Computed values

Ti3WN6 (C2/m); r2SCAN; net moment per formula unit 0.00 μB
NbW₂ReSe₈ (P3m1); PBE; net moment per formula unit 0.50 μB
intermetallic AlFe (No. 221); LDA (remark: other calculations of this phase find no net moment); net moment per formula unit 0.60 μB
LiOH·3H$_{2}$O (No. 11); r2SCAN+D4; net moment per formula unit 0.00 μB
barium manganese silicide BaMn$_{2}$Si$_{2}$ (No. 139); vdW-DF2; net moment per formula unit 0.00 μB
lithium iron phosphide Li$_{3}$Fe$_{4}$P$_{4}$ (No. 99); r2SCAN; net moment per formula unit 0.00 μB
nickel palladium telluride Ni$_{2}$Pd$_{6}$Te (No. 65); r2SCAN (remark: the magnetic order is undecided); net moment per formula unit 2.70 μB
intermetallic Cr$_{3}$Pd$_{7}$ (No. 12); vdW-DF2 (remark: not the ground state); net moment per formula unit 9.42 μB
rubidium hafnium nitride RbHf$_{5}$N$_{6}$ (No. 194); r2SCAN; net moment per formula unit 0.00 μB
Lu$_{2}$TeS$_{2}$ (No. 71); HSE06+D3; net moment per formula unit 0.00 μB
HfGaC (P4/nmm); r2SCAN; net moment per formula unit 0.00 μB
NaBe$_{2}$BO$_{3}$F$_{2}$ (No. 146); r2SCAN; net moment per formula unit 0.00 μB
titanium cobalt silicide TiCo$_{6}$Si$_{6}$ (No. 191); HSE03; net moment per formula unit 1.13 μB
tantalum carbide Ta$_{9}$C$_{5}$ (No. 166); PBEsol; net moment per formula unit 0.00 μB
Sr4V2O7 (Cmce); PBE+U; net moment per formula unit 0.00 μB
calcium cobalt oxide Ca$_{2}$Co$_{2}$O$_{5}$ (No. 46); HSE06 (remark: not the ground state); net moment per formula unit 6.00 μB
intermetallic Ce$_{7}$Ni$_{3}$ (No. 186); rVV10; net moment per formula unit 1.9 μB
rubidium silver sulfide RbAgS (No. 129); r2SCAN; net moment per formula unit 0.00 μB
Ga4TiO8 (C2/m); r2SCAN; net moment per formula unit 0.00 μB
Co6Al (R-3); r2SCAN (remark: another spin order may be lower); net moment per formula unit 10.97 μB
strontium calcium copper sulfide SrCaCu$_{4}$S$_{4}$ (No. 164); r2SCAN; net moment per formula unit 0.00 μB
intermetallic FePd$_{2}$Pt (No. 123); rVV10; net moment per formula unit 4.25 μB
Mn3CoSb5 (C2/m); r2SCAN+rVV10 (remark: the magnetic order is undecided); net moment per formula unit 10.58 μB
zinc titanium oxide Zn$_{4}$Ti$_{3}$O$_{10}$ (No. 15); HSE06; net moment per formula unit 0.00 μB